Ta₂NiIrPt₂Zn₂ in No. 21, -1.6% biaxial strain in the (001) plane | r2SCAN meta-GGA | softest optical mode frequency at q = 0 (negative if unstable): 74.77 1/cm
SrO in P63/mmc | r2SCAN+SOC | magnitude of the valence-band spin splitting: 0.00 meV | spin-splitting coefficient αVB: 0.00 eV Å | SOC-induced conduction-band spin splitting: 0.00 meV | conduction-band spin-splitting coefficient α: 0.00 eV Å
NbZr₃C₄ in No. 47 | MACE-MPA-0 (machine-learned potential) (remark: without LO-TO splitting) | highest phonon wavenumber at q = 0 (without LO–TO splitting): 657 1/cm
Ag₂AlBSe₄ in No. 82, at 300 K | r2SCAN meta-GGA | frequency at which the normalised accumulated lattice thermal conductivity reaches 50%: 37 1/cm | frequency at which the normalised accumulated lattice thermal conductivity reaches 90%: 140 1/cm